Simulation summary

Formula & Space group & Method & Remark & Result \\
\hline
Al5Sb3Te3 & Pmm2, orthorhombic & r²SCAN + SOC & The undoped crystal's own electrons and holes change the coefficient by 10 μV/K or more up to 10¹⁸ per cm³ at 900 K, and the second set's often at heavier doping and lower temperature too. Those values hang on the gap, and on giving electrons and holes the same relaxation time. r2SCAN usually makes a gap too narrow. HSE06 gives these bands a gap of 1.43 eV & undoped Seebeck coefficient (a, 900 K) -49 μV/K; undoped Seebeck coefficient (b, 600 K) -1175 μV/K; undoped Seebeck coefficient (b, 900 K) -872 μV/K; undoped Seebeck coefficient (c, 600 K) -704 μV/K; undoped Seebeck coefficient (c, 900 K) -582 μV/K \\
rubidium cerium plutonium sulfide (Rb4CePu3S8) & R-3m, rhombohedral & r²SCAN+rVV10 & - & mean electron effective mass 24.00 electron masses \\
LaRhPdGa2 & I-4m2 & r²SCAN & - & quadrupole coupling size (Ga) 7.36 MHz; highest NQR line (Ga) 3.68 MHz \\
lanthanum nickel rhodium germanide (La2NiRh3Ge4) & P-4m2, tetragonal & r²SCAN & - & formation energy -0.8 eV per atom \\
amorphous 64Ga2O3·36In2O3 & - & r²SCAN+rVV10 & a learned potential made the glass & Cahill-Pohl minimum thermal conductivity at 300 K 0.99 W/(m K); Cahill-Pohl minimum thermal conductivity at high temperature 1.1 W/(m K); longitudinal speed of sound 5.36 km/s; transverse speed of sound 2.73 km/s \\
Ba3Lu2O5Se & P4/mmm, tetragonal & r²SCAN & - & volume 20 Å³ per atom \\
AlAsO4 & P3121 & GW (G₀W₀@r²SCAN) & - & calculated least direct gap 8.08 eV; quasiparticle weight at valence top 0.80; quasiparticle weight at conduction bottom 0.86; calculated band gap with spin-orbit coupling 8.01 eV; calculated least direct gap with spin-orbit coupling 8.08 eV \\
TiTcGa & I4mm & r²SCAN & - & calculated band gap 0.2 eV \\